{"formula": "trigonal La3Bi2Te(11-20) surface", "sg": "P-3m1", "case": "6.9 Å thin film", "xc": "r²SCAN+rVV10", "work function [eV]": 3.21}
{"formula": "hexagonal TmCo3B2(10-10) surface", "sg": "P6/mmm", "case": "B-terminated, with 2 Co beneath", "xc": "DFT (r2SCAN)", "work function [eV]": 5.36}